DFT results

Q: What does r²SCAN give for TiTaInC (P-3m1)?
A: The mean ε2 over 800–2500 nm (interband only, no Drude term) is 34.

Task: estimate the r²SCAN+rVV10 result for C2H18MgN2O12S2 (P-1).
Answer: number of electrons in occupied 3p states per S atom 1.2, barycentre of the filled part of the S 3p band referenced to the valence band edge Ev -5.68 eV, number of electrons in occupied 2p states per O atom 5.0 and barycentre of the filled part of the O 2p band referenced to the valence band edge Ev -2.86 eV

Q: What does r²SCAN+U give for MoP2O7 (Pa-3)?
A: The net magnetic moment μ is 0.2 μB/atom.

Q: What does r²SCAN+rVV10 give for Mg2TeSe (P3m1)?
A: The formation energy per atom is -1.2 eV atom⁻¹.